Simulation summary

| crystal | symmetry | functional | remark | result |
|---|---|---|---|---|
| In₄P₂AsSb | Pmm2 | r²SCAN+D3(BJ)-ATM | - | conventional cell volume 226.1 Å³; number of formula units Z 1 |
| HfTaIr₆ | P4/mmm | GGA-PBE | - | conventional cell volume (Z = 1) 122.8 Å³ |
| Sr2ZnTeO6 | I4/m | HSE | - | conventional cell volume (Z = 2) 251.4 Å³ |
| ZrMnPd6 | P4/mmm | r²SCAN | - | conventional cell volume (8 atoms) 123.7 Å³ |
| H₂SeO₃ | P1 | vdW-DF-cx | - | conventional cell volume (Z = 2) 126.3 Å³; volume per atom 10.53 Å³ |
| LaSc₄Ga₅ | P4/mmm | PET-OMAD-S (machine-learned potential) | - | conventional cell volume (10 atoms) 194.0 Å³ |
| Cu3Co4Ge2 | P-3m1 | r²SCAN | doubtful | conventional cell volume 103.2 Å³; number of atoms in the cell 9 |
| fluorite-type CoSi₂ | - | rSCAN | - | conventional cell volume 150.9 Å³; number of formula units Z 4 |
| Li₇VO₆ | R3 | PET-OMat-S (machine-learned potential) | - | conventional cell volume (hexagonal axes) 371.5 Å³; number of formula units Z 3 |
| Na5HoTe4 | Pmmn | GGA-PBE | - | conventional cell volume (Z = 2) 765.6 Å³ |
| YAlSi | P-62m | r²SCAN+SOC | - | conventional cell volume (9 atoms) 175.3 Å³ |
| SrNi2 | P-3m1 | r²SCAN+rVV10 | - | conventional cell volume 194.1 Å³; number of formula units Z 3 |